La2Lu4CuAg (I4mm) by HSE => unit cell volume 457.9 Å³, number of atoms in the cell 16
NiAuSb2 (P-3m1) by r²SCAN => unit cell volume (4 atoms) 81.44 Å³
Pd2CuSn (P4/mmm) by r²SCAN => unit cell volume 61.64 Å³, number of atoms in the cell 4
barium aluminum tantalate (Fm-3m) by MACE-MPA-0+D3(BJ) (machine-learned potential) => unit cell volume (Z = 4) 511.5 Å³, volume per atom 12.79 Å³
Mn2SeTe (P-6m2) by LDA => unit cell volume 74.72 Å³, number of formula units Z 1, volume per atom 18.68 Å³
Mg2GeSiO6 (R3) by rigid-ion Morse (force field) => unit cell volume (hexagonal axes) 287.4 Å³, number of atoms in the cell 30
MoZr2N3 (P-3m1) by PBE+rVV10L => unit cell volume 68.17 Å³, number of formula units Z 1
MgRh3B (Pm-3m) by LDA => unit cell volume 65.30 Å³, number of atoms in the cell 5
Ba3GeAlSn2 (Imm2) by r²SCAN => unit cell volume 491.1 Å³, number of formula units Z 2
Zr8C2N3 (C2/m) by r²SCAN => unit cell volume (Z = 2) 398.1 Å³, volume per atom 15.31 Å³
Nb7W (I4/mmm) by OFR2 => unit cell volume 277.9 Å³, number of formula units Z 2, volume per atom 17.37 Å³
SrLaNi2O6 (R32) by r²SCAN => unit cell volume (hexagonal axes, Z = 3) 330.0 Å³
TiH2 (P42/mnm) by GGA-PBE => unit cell volume 48.87 Å³, number of atoms in the cell 6
Ni5Au (P4/mmm) by vdW-DF-cx => unit cell volume 70.58 Å³, number of atoms in the cell 6
Hf2ZrS4Se2 (Cm) by PET-OMat-S+D3(BJ) (machine-learned potential) => unit cell volume (18 atoms) 407.1 Å³
LiScPtSn (F-43m) by MS2 => unit cell volume (16 atoms) 269.5 Å³
Ba2IrPt2 (Cmce) by GGA-PBEsol => unit cell volume 484.2 Å³, number of formula units Z 4, volume per atom 24.21 Å³
Mg3HfTi2Ag6 (Cmmm) by MACE-MPA-0 (machine-learned potential) => unit cell volume (24 atoms) 440.5 Å³
PbSnSSe (Pmm2) by GGA-PBE => unit cell volume (Z = 1) 110.6 Å³
chalcopyrite BeGeAs2 by r²SCAN => unit cell volume (Z = 4) 316.3 Å³, volume per atom 19.77 Å³
aluminum nitride by GGA-PBEsol => unit cell volume 41.84 Å³, number of atoms in the cell 4
tungsten by GGA-PBE => unit cell volume (2 atoms) 32.04 Å³, volume per atom 16.02 Å³
arsenic pentafluoride (I4/m) by PBE+D3(BJ) (remark: doubtful) => unit cell volume 164.6 Å³, number of formula units Z 2
CdHgS2 (P-4m2) by CHGNet 0.3.0 (machine-learned potential) => unit cell volume 212.7 Å³, number of formula units Z 2
Cs3KZn2F9 (P-3m1) by r²SCAN => unit cell volume 254.2 Å³, number of atoms in the cell 15
W2Si3 (Fmmm) by PET-OMAD-S (machine-learned potential) => unit cell volume (20 atoms) 286.8 Å³
CaAlF6 (Fm-3m) by SevenNet-l3i5 (machine-learned potential) => unit cell volume 546.7 Å³, number of atoms in the cell 32
CrTaF7 (C2/c) by r2SCAN+U => unit cell volume 615.6 Å³, number of formula units Z 4
Ag8Cd15Ga8GeS32 (P1) by r2SCANh => unit cell volume 1501 Å³, number of formula units Z 1, volume per atom 23.46 Å³
Rb2GeTeO6 (R3) by r²SCAN => unit cell volume (hexagonal axes, 30 atoms) 464.7 Å³, volume per atom 15.49 Å³
Ge3Sn (Cm) by GFN1-xTB (tight binding) => unit cell volume (24 atoms) 627.7 Å³
WAl3 (I4/mmm) by PET-OMat-S (machine-learned potential) => unit cell volume 121.4 Å³, number of atoms in the cell 8